{"formula": "W₃Ti", "sg": "Fm3̄m", "case": "(110)-oriented surface, W3Ti-terminated, with W3Ti beneath", "xc": "r²SCAN", "mean in-plane tensile surface stress [N/m]": 4.2}
{"formula": "WSn₂O₅", "sg": "P2₁/c", "case": "(010)-oriented surface, O-terminated, with Sn beneath", "xc": "r²SCAN+rVV10", "mean in-plane tensile surface stress [N/m]": 0.1}
{"formula": "TiGeTe6", "sg": "C2/m", "case": "(20-1) surface, ending in Te over Te and Te", "xc": "r²SCAN+rVV10", "mean in-plane tensile surface stress [N/m]": 0.1}
{"formula": "cubic caesium germanium bromide", "sg": "Pm3̄m", "case": "(111)-oriented surface, terminated by a half-occupied layer of Ge, with CsBr₃ beneath", "xc": "r²SCAN+rVV10", "mean in-plane tensile surface stress [N/m]": -0.2}
{"formula": "Ga₂PtBa", "sg": "Cmcm", "case": "(001)-oriented surface, Ga-terminated, with BaPt beneath", "xc": "r²SCAN", "mean in-plane tensile surface stress [N/m]": -0.2}
{"formula": "Al₂Ca₆O", "sg": "C2/m", "case": "(201̄)-oriented surface, terminated by 2 Ca, with Al beneath", "xc": "r²SCAN", "mean in-plane tensile surface stress [N/m]": 0.2}
{"formula": "AuPt₄U", "sg": "F4̄3m", "case": "(110)-oriented surface, terminated by a half-occupied layer of Pt, with UPt₂Au beneath", "xc": "r²SCAN", "mean in-plane tensile surface stress [N/m]": 1.8}
{"formula": "Sc₅YN₆", "sg": "C2/m", "case": "(131)-oriented surface, Sc5YN6-terminated, with Sc5YN6 beneath", "xc": "r²SCAN", "mean in-plane tensile surface stress [N/m]": 3.0}
{"formula": "SrBiO2Br", "sg": "Cmcm", "case": "(130) surface, ending in BiO2Br over Sr", "xc": "r²SCAN", "mean in-plane tensile surface stress [N/m]": 0.4}
{"formula": "Rh₂RuCoLa₈", "sg": "P2/m", "case": "(101̄)-oriented surface, terminated by 2 La, with 2 La and CoRuRh₂ beneath", "xc": "r²SCAN", "mean in-plane tensile surface stress [N/m]": 1.3}
{"formula": "Pd₂Ca₂Ge", "sg": "Fdd2", "case": "(010)-oriented surface, terminated by a half-occupied layer of Ge, with Ca beneath", "xc": "r²SCAN", "mean in-plane tensile surface stress [N/m]": 1.1}
{"formula": "La3Mn4Sn4", "sg": "Immm", "case": "(100) surface, ending in La3Mn4Sn4 over La3Mn4Sn4", "xc": "r²SCAN", "mean in-plane tensile surface stress [N/m]": 0.9}